Computed values

Crystal; Symmetry; experiment; Functional; Remark; Enthalpy of formation [eV/atom]
orthorhombic VNi₅Pt₂; #55; -; r²SCAN; -; -0.22
monoclinic CoPS₃ (cobalt phosphorus trisulfide); #12; -; rev-vdW-DF2; -; -0.29
triclinic NiTiO₃ (nickel titanate); #1; NiTiO3 (R-3): formation enthalpy = -2.4921 eV/atom (298 K); r2SCAN+U; -; -2.46
orthorhombic Th₂GeO₆; #68; -; HSE; -; -3.24
tetragonal Na₄TiS₄; #114; -; r²SCAN; -; -1.45
orthorhombic Th₂Ru₂Tl; #65; -; r²SCAN; -; -0.48
L10 NbIr; -; -; r²SCAN; -; -0.59
C3FN; P21/m; -; rVV10; -; 0.32
monoclinic NaBa₄B₁₀O₁₈BrF₂; #14; -; r²SCAN; -; -2.90
monoclinic Hf₂TiS₄Se₂; #8; -; r2SCAN+D3(BJ); doubtful: it includes the strain energy of another functional's geometry; -1.66
cubic Hf₃Sn; #221; -; r²SCAN; -; -0.27
InGaAl2S6; C2/c; -; r²SCAN; -; -0.93